Simulation summary

formula; space group; system; method; remark; result; measured
Zr2N2Te; P6_3/mmc; (0001)-plane biaxial strain: -1%; rev-vdW-DF2; -; density of states within about 0.2 eV of the Fermi energy 0.119 states/eV per atom; -
KNbO3; P4mm; -; hybrid DFT (HSE06); -; "theoretical largest Eg near the Fermi energy 2.955 eV; theoretical energy of the lowest unoccupied state relative to the highest occupied state 2.955 eV"; -
FrRbTiCl6; F-43m; -; EV93; doubtful; electron effective mass 3.52 m_0; -
La3Pd2ZnIn3; P-62m; -; DFT (r2SCAN); -; "G 33.7 GPa; modulus of elasticity 87.8 GPa; Poisson's coefficient ν 0.30; density ρ 7.88 g/cc; B 73.5 GPa; A^U 0.25"; -
C12H13BF2O4; P-1; -; r2SCAN+rVV10; -; cell volume per atom 9 Å³/atom; -
CdSbP; C2; Te_Sb defect, on 1 of 8 sublattice sites; DFT (LDA); doubtful: it includes the strain energy of another functional's geometry; substitutional energy 0.2 eV; -
C7H7MgNO6; C2/c; -; r2SCAN+rVV10; -; "B/G ratio 1.67; longitudinal sound velocity vL 5.70 km s⁻¹; transverse sound velocity 3.29 km s⁻¹; mean acoustic wave velocity 3.65 km s⁻¹; Debye temperature (ΘD) 520 K; κph,min 1.6 W/(m·K)"; -
CuAl6; C2/m; -; BEEF-vdW; -; theoretical band gap 0.0 eV; -
In4AlN2P3; R3m; -; DFT (r2SCAN); -; lowest optical phonon frequency at Γ (imaginary shown as negative) 38.88 cm⁻¹; -
Cs2SnAs2O6; P-3m1; -; DFT (r2SCAN); -; "E above hull 11 meV per atom; cohesive energy 4.17 eV/atom; density ρ 5.18 g/cc; formation energy with SOC -1.676 eV/atom"; -
barium sulfite; Pm; -; DFT (r2SCAN); -; "E above hull 100 meV per atom; cohesive energy 5.05 eV/atom; density ρ 4.33 g/cc"; BaSO3 (monoclinic, P21/m): density 4.44 g/cm³ (298 K)
YSc2Pt9; P4/mmm; -; DFT (r2SCAN); -; cell volume per atom 16 Å³/atom; -
C13H18N2O5; P2_1; -; r2SCAN+rVV10; -; hole effective mass at 2° from [10−1] 28 m_0; -
barium hydroxide iodide; Pnma; holes; r2SCAN + SOC; -; maximum PF/τ at room temperature with a Seebeck coefficient of at least 100 μV/K in magnitude 8.4 ×10¹⁰ W/(m K² s); -
Ba(BF4)(PF6); P-62m; holes; r2SCAN + SOC; The holes are so heavy that they may hop rather than move in bands, which the calculation assumes; "maximum power factor per unit relaxation time (PF/τ) at 600 K 2.0 ×10¹⁰ W/(m K² s); maximum power factor per unit relaxation time (PF/τ) at 900 K 1.8 ×10¹⁰ W/(m K² s)"; -
Li2V(CO3)2; P2_1/c; -; r2SCAN+U; -; "electron effective mass at 18° from the normal to the bc plane 2.5 m_0; effective electron mass in the b direction 4.7 m_0; effective electron mass at 18° to the c direction 5.3 m_0"; -
Mo(110) on SrHfO3(001) (orthorhombic perovskite type); -; -; r2SCAN+rVV10; this method failed a lab check: a work of adhesion's change between two substrates; "work of separation 1.93 J/m²; Wad (capped at 2γ_metal) 1.93 J/m²; θc 115 deg"; -
CaMgPtIn; Cmc2_1; -; DFT (r2SCAN); -; "Mg quadrupolar coupling magnitude 4.81 MHz; highest zero-field quadrupole resonance frequency of the Mg nuclei 1.35 MHz; electric field gradient (EFG) Vzz at indium nuclei -5.47 ×10²¹ V/m²; quadrupole asymmetry parameter for indium 0.38; In quadrupolar coupling magnitude 102 MHz; highest zero-field quadrupole resonance frequency of the In nuclei 16.8 MHz"; -
ThFe5P3; Pnma; -; DFT (r2SCAN); -; total spin moment M_spin with spin–orbit coupling (SOC) 11.93 μB per formula unit; -
Li3Zr3PdPt2Ga3; Imm2; -; DFT-PBEsol; -; bulk modulus 137 GPa; -
InGa3SbAs3; Pmm2; -; DFT-PBEsol; doubtful: two programs disagree under PBEsol; cell volume per atom 25 Å³/atom; -
ordered Sc0.2Al0.8N; I-4m2; -; PET-OMat-S+D3(BJ) (machine-learned potential); -; "lowest optical phonon frequency at Γ (imaginary shown as negative) 145.2 cm⁻¹; average lattice thermal conductivity at room temperature 104.2 W/(m·K); κ_lat ⊥ c at room temperature 133.9 W/(m·K); orientation-averaged phonon thermal conductivity at room temperature for isotopically pure material 104.3 W/(m·K)"; -
zinc-blende AlSb(110)/zircon-type ZrSiO4(100) interface; -; -; r2SCAN+rVV10; -; "work of separation 1.08 J/m²; d_min (film–substrate) 1.83 Å; interface dipole Δ 0.667 eV"; -
Ca2MgTe3; Cmcm; -; HSEsol; -; theoretical band gap 2.6 eV; -